Simulation summary

Crystal  Symmetry  Theory  Remark  Result
PdPtNi4B2  Pm, no. 6  SevenNet-l3i5 (machine-learned potential)  -  volume of the conventional unit cell 84.14 Å³; number of formula units Z 1
W4Mo3  R-3m  MACE-MPA-0 (machine-learned potential)  -  cell volume V (hexagonal axes) 333.4 Å³; number of atoms in the cell 21
CsTl2AgI4  Cmcm, no. 63  r²SCAN+rVV10  -  unit cell volume 1370 Å³; number of formula units Z 4
Hf3ZrMoWN6  R3, no. 146  SevenNet-0 (machine-learned potential)  -  unit-cell volume (hexagonal axes) 404.4 Å³; number of formula units Z 3
Ga2Al3BN2As4  Cm, no. 8  PET-MAD-S 1.6 (machine-learned potential)  -  unit cell volume 415.9 Å³; number of atoms in the cell 24; volume per atom 17.33 Å³
MoIr2Co  Ama2, no. 40  r2SCAN  -  conventional cell volume 215.6 Å³; number of formula units Z 4; volume per atom 13.48 Å³
SrNiIr  Imma, no. 74  r2SCAN  -  unit-cell volume 214.1 Å³; number of formula units Z 4
CrFe2Ga  F-43m  MACE-MPA-0 (machine-learned potential)  -  volume of the conventional unit cell (16 atoms) 201.3 Å³
NaGeP  P6_3mc, no. 186  r²SCAN+rVV10  -  cell volume V 127.8 Å³; number of atoms in the cell 6
TaV2N3  R32  PBEsol  -  unit cell volume (hexagonal axes) 165.4 Å³; number of atoms in the cell 18
ZrTiGe2O8  I-4, no. 82  rigid-ion Morse (force field)  -  cell volume 257.3 Å³; number of atoms in the cell 24
AlSi2NbO8  I-4m2, no. 119  PBEsol  -  volume of the unit cell (Z = 2) 233.2 Å³
K5AuCl4  C2/m, no. 12  PBEsol  -  unit cell volume (20 atoms) 631.9 Å³
Ag2InSbO6  P2/m, no. 10  r²SCAN+rVV10  -  cell volume V (Z = 1) 128.9 Å³
titanium disulfide  P-3m1, no. 164  PBE+D3(BJ)  -  unit cell volume 53.78 Å³; number of atoms in the cell 3
SmPtSn  Pnma, no. 62  r2SCAN  -  unit cell volume (12 atoms) 271.6 Å³
Sc5GeS5  C2/m, no. 12  r2SCAN  -  cell volume V 436.7 Å³; number of atoms in the cell 22
GdBi3V4O16  C222  r2SCAN  -  unit cell volume (48 atoms) 680.6 Å³; volume per atom 14.18 Å³
Rh5NiAl6  Cmmm, no. 65  SevenNet-l3i5 (machine-learned potential)  -  volume of the conventional unit cell 322.3 Å³; number of atoms in the cell 24
Ge3Sn2C3  Fmm2, no. 42  PBEsol  -  unit-cell volume (Z = 4) 520.9 Å³
PtGeS  Pca21  r2SCAN  -  volume of the conventional unit cell 205.3 Å³; number of formula units Z 4; volume per atom 17.11 Å³
NbTiCo10  R-3, no. 148  BEEF-vdW  doubtful  volume of the conventional unit cell (hexagonal axes, Z = 3) 424.2 Å³; volume per atom 11.78 Å³
Bi2InSbTe6  R3m  PBE+D3(BJ)  -  cell volume (hexagonal axes) 964.7 Å³; number of atoms in the cell 30; volume per atom 32.16 Å³
CeIrIn2  Cmcm, no. 63  r2SCAN  -  unit cell volume (Z = 4) 365.6 Å³
rock-salt tin(II) telluride  -  RPBE  -  conventional cell volume 272.8 Å³; number of formula units Z 4
Mn2FeCoAs8  C2/m, no. 12  r2SCAN  doubtful: it relaxed to a cell whose proportions differ from the given one's by over 8%  unit cell volume (Z = 2) 399.2 Å³; volume per atom 16.63 Å³
Rb2NaRhF6  Fm-3m, no. 225  PET-OMat-S+D3(BJ) (machine-learned potential)  -  cell volume 622.1 Å³; number of formula units Z 4
TiSb2Rh9  P-3m1, no. 164  r2SCAN  -  unit cell volume (Z = 1) 176.8 Å³
KCdAs  P4/nmm, no. 129  PBEsol+D3(BJ)  -  cell volume V (6 atoms) 150.5 Å³
CrS2  I-42d  LDA  -  cell volume V (Z = 4) 224.5 Å³
Ti6In2O  C2/m, no. 12  r2SCAN  -  volume of the conventional unit cell (Z = 2) 293.2 Å³; volume per atom 16.29 Å³
indium  Cmcm, no. 63  r2SCAN  -  volume of the unit cell 107.5 Å³; number of atoms in the cell 4; volume per atom 26.87 Å³